DFT results

CrVNb<sub>3</sub>N<sub>5</sub> (space group R3m) was studied in HSE06, where its E<sub>f</sub> equals -1.02 eV/atom.
Within PET-OMAD-S (machine-learned potential), GaTi<sub>2</sub>Sb<sub>3</sub> (space group P-4m2) is found to have an E<sub>f</sub> of -0.44 eV/atom.
Within r2SCANh, GaP is found to have an E<sub>f</sub> of -0.55 eV/atom. Experimentally, it has a formation enthalpy of -100.2 kJ/mol, or -0.5193 eV/atom (zincblende, 298 K).
Within LDA, TaAl<sub>2</sub>KO<sub>6</sub> (space group R-3) (remark: doubtful: it includes the strain energy of another functional's geometry) is found to have an E<sub>f</sub> of -2.95 eV/atom.
LaNiAl11 (space group C2/m) was studied in r2SCAN, where its E<sub>f</sub> equals -0.23 eV/atom.
MgCrSe2 (space group P4/mmm) was studied in r2SCAN, where its E<sub>f</sub> equals -1.07 eV/atom.
PbTl<sub>2</sub>KCl<sub>5</sub> (space group Cmc2<sub>1</sub>) was studied in r2SCAN+rVV10, where its E<sub>f</sub> equals -1.47 eV/atom.
Sn<sub>5</sub>STe<sub>4</sub> (space group R3m) was studied in r2SCAN, where its E<sub>f</sub> equals -0.28 eV/atom.
Within mBEEF, Pd<sub>2</sub>ZrMg (space group Cmmm) (remark: doubtful: it includes the strain energy of another functional's geometry) is found to have an E<sub>f</sub> of -0.77 eV/atom.
Within r2SCAN+rVV10, BiSn (space group Imm2) is found to have an E<sub>f</sub> of 0.09 eV/atom.
TcYb<sub>2</sub>H<sub>6</sub> (space group Fm-3m) was studied in r2SCAN, where its E<sub>f</sub> equals -0.65 eV/atom.
Within r2SCAN, Sn4SbTe2 (space group R-3m) is found to have an E<sub>f</sub> of -0.12 eV/atom.
Ac<sub>4</sub>Ge<sub>3</sub> (space group I-43d) was studied in r2SCAN, where its E<sub>f</sub> equals -0.87 eV/atom.
CoTl<sub>2</sub>F<sub>4</sub> (space group C2/m) was studied in r2SCAN+U, where its E<sub>f</sub> equals -2.12 eV/atom.
Within r2SCAN, Rh<sub>5</sub>MnTi<sub>2</sub> (space group Pbam) is found to have an E<sub>f</sub> of -0.70 eV/atom.
GeAs (space group R3m) was studied in r2SCAN, where its E<sub>f</sub> equals -0.04 eV/atom.